DFT results

Calculations on the K_{Ba} defect in Na2Ba2UO2S4 (P-1) with r²SCAN with HSE06 band edges (remark: further charges may be stable) yield a unpaired electrons (charge 0) of 1 and a unpaired electrons (charge -1) of 0.00. Calculations on NaTlMgI4 (P21/m) with r²SCAN+rVV10 yield a volume of 38.4 Å³/atom. Calculations on NaEuAs2O7 (C2) with r²SCAN yield a mean Bader charge (Na) of 0.91 e, a mean Bader charge (Eu) of 2.21 e, a mean Bader charge (As) of 2.86 e and a mean Bader charge (O) of -1.26 e. Calculations on TaCuZnGa (Pmmm) with r²SCAN yield a volume of 14.4 Å³/atom.